Task: estimate the WC result for cubic TaMn$_4$Os (F$\bar{4}$3m, #216).
Answer: conventional cell volume (Z = 4) 291.1 Å³

Q: What does r²SCAN give for orthorhombic Ba$_2$GaSn (Amm2, #38)?
A: The volume of the conventional unit cell is 304.6 Å³ and the number of atoms in the cell is 8.

Q: What does SOGGA give for L12 Ni3Sn (Pm-3m)?
A: The unit cell volume is 49.26 Å³ and the number of atoms in the cell is 4.

Task: estimate the r²SCAN result for orthorhombic ScTa$_6$Ge (Pmma, #51).
Answer: conventional cell volume 589.1 Å³, number of formula units Z 4 and volume per atom 18.41 Å³

Q: What does GGA-PBEsol give for cubic CrRh$_2$Sn (Fm$\bar{3}$m, #225)?
A: The unit-cell volume (16 atoms) is 239.2 Å³.

Q: What does r²SCAN give for orthorhombic Al$_5$N$_2$P$_2$As (Imm2, #44)?
A: The cell volume V is 321.2 Å³ and the number of formula units Z is 2.

Task: estimate the DFT-LDA result for cubic CsPbBr3 (Pm-3m).
Answer: conventional cell volume 192.9 Å³, number of formula units Z 1 and volume per atom 38.58 Å³

Q: What does PET-OMat-S+D3(BJ) (machine-learned potential) give for Mg2NCl (R-3m)?
A: The unit-cell volume (hexagonal axes) is 164.7 Å³ and the number of formula units Z is 3.